v2-sregTM predicts that Lu2 O5 Sr2 (space group P4/mmm) (remark: doubtful) has a hole mass (harmonic mean over directions) of 1.619 m_e. PBEsol+U, on the structure from r2SCAN+U, of the electrons alone, at long wavelengths predicts that Fe1 O16 Sb1 Ti6 (space group Pmmm) has a birefringence of 0.231 and a refractive index of 2.708. r2SCAN gives Ba2ZnGe3 (space group P63/mmc) an absorption of a small sphere in water (400 to 700 nm) of 13 μm²/μm³ and an absorption of a small sphere in water (700 to 1350 nm) of 3.2 μm²/μm³. r2SCAN+U+rVV10 predicts that Ag1 Cl6 Cs1 Fe1 (space group C2) has a hole mass (along b) of 17 m_e and a hole mass (at 4° from a) of 35 m_e. HSE06 predicts that Co1 F5 Sr1 (space group C2/c) has a calculated band gap of 4.4 eV. r2SCAN predicts that Nb$_{25}$Ni$_{25}$Ti$_{25}$Zr$_{25}$ amorphous alloy (at.%) (remark: a learned potential made the glass) has a harmonic heat capacity (100 K) of 0.226 J/(g K), a harmonic heat capacity (150 K) of 0.280 J/(g K), a harmonic heat capacity (200 K) of 0.305 J/(g K), a harmonic heat capacity (250 K) of 0.318 J/(g K), a harmonic heat capacity (300 K) of 0.325 J/(g K) and a harmonic heat capacity (400 K) of 0.333 J/(g K). r2SCAN+U gives F11 Np2 Sn1 (space group Ibam) a site moments (Np) of 2.96 μB. r2SCAN predicts that Al1 Ca1 Mg1 (space group Amm2) (remark: metallic, and in good metals electrons carry most of the heat) has a bulk over shear modulus of 1.30, a longitudinal sound speed of 6.48 km/s, a transverse sound speed of 3.99 km/s, a mean sound speed of 4.40 km/s, a Debye temperature of 453 K and a minimum lattice thermal conductivity of 0.96 W/(m K). r2SCAN+rVV10 with HSE06 band edges predicts that the point defect Te$_{Zn}$ in ordered Cd$_{0.5}$Zn$_{0.5}$Te (space group I-42d) has a unpaired electrons (charge +2) of 0.00, a unpaired electrons (charge +1) of 1, a unpaired electrons (charge 0) of 0.00, a unpaired electrons (charge -1) of 1 and a unpaired electrons (charge -2) of 0.00. optB88-vdW gives Bi3 La3 Lu1 Sb3 Y2 (space group Cm) a density of states within about 0.4 eV of the Fermi level of 0.179 states/eV per atom. optB86b-vdW gives V2WSi6 (space group C222) (remark: doubtful: it includes the strain energy of another functional's geometry) a formation energy of -0.4 eV per atom. r2SCAN gives Ba2 Nb6 O21 Te2 (space group C2/m) a gap slope with pressure of 15.8 meV/GPa, a calculated gap slope with log volume of -2.02 eV, a calculated least direct gap slope with log volume of -2.77 eV and a hydrostatic bulk modulus of 128 GPa.